Calculated properties

Within r²SCAN, monoclinic Hf$_8$MoPt$_2$ in C2/m, No. 12 is found to have an average Bader charge of Hf of 0.95 e, an average Bader charge of Mo of -2.08 e and an average Bader charge of Pt of -2.75 e.
Within r²SCAN, antiperovskite Mn$_3$NiN in Pm$\bar{3}$m, No. 221 is found to have a Mn 3d projected DOS at the Fermi level (states/eV per Mn atom) of 0.52, a Ni 3d projected DOS at the Fermi level (states/eV per Ni atom) of 0.66 and a N 2p projected DOS at the Fermi level (states/eV per N atom) of 0.094.
Within PBEsol on HSE06 bands, holes in AgAlO2 in P63/mmc is found to have a carrier drift mobility in the a direction at 300 K of 6.4 cm2/V·s and a c-axis drift mobility (300 K) of 6.1 cm2/V·s.
monoclinic Y$_8$P$_4$S$_3$ in C2/m, No. 12 was studied in r²SCAN, where its optical dielectric constant (real part, 633 nm) equals 0.08 and its imaginary part of the relative permittivity at 633 nm equals 4.0.
rhombohedral NaLiTlMgSbSe$_4$(0001) surface in R3m, No. 160 was studied in r2SCAN+rVV10, where its surface energy σ equals 0.31 J m⁻².
A neutral vacancy on the oxygen sublattice (V$_{\mathrm{O}}$) (next to 2 Bi) in cubic Ba$_4$FeBi$_3$O$_{12}$ in Im$\bar{3}$m, No. 229 (40-atom cell) was studied in PBEsol, where its electronic DOS in a window of about ±0.4 eV centered on the Fermi energy equals 0.120 states/eV per atom and its max. atomic spin moment m$_s$ equals 3.194 μB.
monoclinic Pr$_2$Cd$_6$O$_8$(O$_2$) in C2/m, No. 12 was studied in r²SCAN, where its mean atomic volume equals 15.3 Å3/atom.
C6H12CaCoO12 in C2/c was studied in HSE06, where its calculated band gap equals 4.91 eV.
orthorhombic YPtIn$_2$ in Cmcm, No. 63 was studied in r²SCAN, where its DOS at the Fermi level (SOC included) equals 0.38 per eV per atom.
orthorhombic TiMoGe$_4$ in Cmmm, No. 65 was studied in r²SCAN, where its interband ε$_2$ at 0.5 eV equals 30, its interband ε$_2$ at 0.75 eV equals 28, its interband ε$_2$ at 1 eV equals 30, its interband ε$_2$ at 1.25 eV equals 31, its interband ε$_2$ at 1.5 eV equals 32 and its interband ε$_2$ at 2 eV equals 25.
B2 MnPd (-3% biaxial strain in the (111) plane, other dimensions held) was studied in r²SCAN (remark: not the ground state), where its magnetization M equals 2.26 μ_B/atom.
Within HSE06, a neutral vacancy on the niobium sublattice (V$_{\mathrm{Nb}}$) in tetragonal Cs$_2$NbBr$_2$I$_4$ in I4/mmm, No. 139 (36-atom cell) is found to have an electronic DOS in a window of about ±0.4 eV centered on the Fermi energy of 0.399 states/eV per atom.